Computed values

With r2SCAN, we obtain for Zr2Ta3Ge4 (space group P21/c) an elastic constant (C46) of -1.1 GPa.

With r2SCAN, we obtain for GdNi4P2 (space group P42/mnm) an elastic constant (C11) of 257 GPa, an elastic constant (C12) of 126 GPa, an elastic constant (C13) of 139 GPa, an elastic constant (C33) of 285 GPa, an elastic constant (C44) of 101 GPa and an elastic constant (C66) of 93.9 GPa.

Calculations on CaAg6F12 (space group P1) with r2SCAN yield an elastic constant (C45) of -0.3 GPa, an elastic constant (C46) of 2.1 GPa and an elastic constant (C56) of -0.2 GPa.

Calculations on BaLa2Ta2N6 (space group I4/mmm) with r2SCAN yield an elastic constant (C11) of 234 GPa, an elastic constant (C12) of 129 GPa, an elastic constant (C13) of 74.7 GPa, an elastic constant (C33) of 208 GPa, an elastic constant (C44) of 62.0 GPa and an elastic constant (C66) of 125 GPa.

Calculations on BaCa2Sb2 (space group P-3m1) with r2SCAN+rVV10 yield an elastic constant (C11) of 58.5 GPa, an elastic constant (C12) of 26.0 GPa, an elastic constant (C13) of 22.2 GPa, an elastic constant (C33) of 43.9 GPa, an elastic constant (C44) of 25.9 GPa and an elastic constant (C14) of 1.2 GPa.

Calculations on C8H14N4OS (space group P-1) with r2SCAN+rVV10 yield an elastic constant (C44) of 6.4 GPa, an elastic constant (C55) of 8.7 GPa, an elastic constant (C66) of 7.4 GPa, an elastic constant (C14) of -0.1 GPa, an elastic constant (C15) of -2.4 GPa and an elastic constant (C16) of -2.8 GPa.

Calculations on Ta2Te (space group C2/m) with r2SCAN yield an elastic constant (C11) of 199 GPa, an elastic constant (C12) of 70.8 GPa, an elastic constant (C13) of 67.8 GPa, an elastic constant (C22) of 183 GPa, an elastic constant (C23) of 78.3 GPa and an elastic constant (C33) of 223 GPa.

With r2SCAN+U, we obtain for Ti2V2O7 (space group P1) an elastic constant (C45) of -3.8 GPa, an elastic constant (C46) of 9.7 GPa and an elastic constant (C56) of -12.0 GPa.

Calculations on kermesite (Sb2OS2) (space group P-1) with r2SCAN+rVV10 yield an elastic constant (C24) of 7.9 GPa, an elastic constant (C25) of 2.1 GPa, an elastic constant (C26) of -16.2 GPa, an elastic constant (C34) of 3.1 GPa, an elastic constant (C35) of 4.7 GPa and an elastic constant (C36) of -0.8 GPa.

With r2SCAN, we obtain for Fe3AlSi2 (space group P4/mmm) an elastic constant (C11) of 449 GPa, an elastic constant (C12) of 148 GPa, an elastic constant (C13) of 149 GPa, an elastic constant (C33) of 432 GPa, an elastic constant (C44) of 158 GPa and an elastic constant (C66) of 160 GPa.

Calculations on La3GeSi (space group Pmmn) with r2SCAN yield an elastic constant (C44) of 24.1 GPa, an elastic constant (C55) of 54.8 GPa and an elastic constant (C66) of 36.0 GPa.

With r2SCAN, we obtain for Sc3Ag2Al (space group P4/mmm) an elastic constant (C11) of 113 GPa, an elastic constant (C12) of 70.0 GPa, an elastic constant (C13) of 74.3 GPa, an elastic constant (C33) of 116 GPa, an elastic constant (C44) of 60.1 GPa and an elastic constant (C66) of 60.6 GPa.